With r2SCAN, we obtain for KVBr6 in F-43m a unit cell volume (Z = 4) of 1082 Å³ and a volume per atom of 33.83 Å³. With r2SCAN+rVV10, we obtain for wurtzite InSb a unit cell volume (4 atoms) of 138.6 Å³ and a volume per atom of 34.66 Å³. With MACE-MPA-0 (machine-learned potential), we obtain for NiPt2Ta in I4/mmm a unit cell volume of 118.7 Å³, a number of atoms in the cell of 8 and a volume per atom of 14.84 Å³. With r2SCAN, we obtain for As3H3O9Sc2 in Pnma a unit cell volume (Z = 4) of 870.4 Å³ and a volume per atom of 12.80 Å³.